Calculated properties

Sc3GeN2 (P63/mmc) | DFT (r2SCAN) | energy of formation -1.73 eV/atom
antiperovskite Co3MgC | DFT (r2SCAN) | energy of formation 0.05 eV/atom
Y2La2GePTe2 (Cmmm), periodic 1/1 multilayer | DFT-PBEsol | volume 28.2 Å³/atom
Sn4PdCo2Se12 (C2/m) | r2SCAN+rVV10 | net moment 0.00 μB/atom
Na2CaPbBr6 (R3) | vdW-DF | lowest optical phonon at the zone centre (negative if imaginary) 45.89 cm⁻¹
CaMgPd (Pnma) | DFT (r2SCAN) | plasma frequency 4.51 eV | rms Fermi velocity 6.57 ×10⁵ m/s | resistivity times mean free path 16.9 ×10⁻¹⁶ Ω m² | lowest plasma frequency 4.13 eV | highest plasma frequency 4.77 eV | resistivity times mean free path along best axis 15.1 ×10⁻¹⁶ Ω m²
Sn6In5 (C2/m) | DFT (r2SCAN) | energy of formation 0.09 eV/atom
Sn2AuAgSe4 (Fmm2) | r2SCAN+rVV10 | reflectance (450 nm) 30 % | reflectance (550 nm) 30 % | reflectance (633 nm) 33 % | reflectance (650 nm) 34 %
Ti2Cd2TlCs3O8 (P-4) | hybrid DFT (HSE06) | density 5.453 g/cm³ | mean distance to the nearest neighbour 2.159 Å | lattice constant a 6.136 Å | lattice constant c 8.505 Å | mean distance from Cs to its 4 nearest neighbours 3.057 Å | mean distance from Tl to its 4 nearest neighbours 2.869 Å
Ni3ZrP2 (C2/m) | DFT (r2SCAN) | states at the Fermi level 0.48 per eV per atom
Li3PO4(010) (lithiophosphate type)/Co(0001) interface | r2SCAN+rVV10 with HSE06 band edges | electron barrier 4.12 eV
Hf4SiAs (P4/mcc) | DFT (r2SCAN) | states at the Fermi level per eV per atom of its element (Hf 5d) 0.41 | states at the Fermi level per eV per atom of its element (Si 3p) 0.067 | states at the Fermi level per eV per atom of its element (As 4s) 0.007 | states at the Fermi level per eV per atom of its element (As 4p) 0.072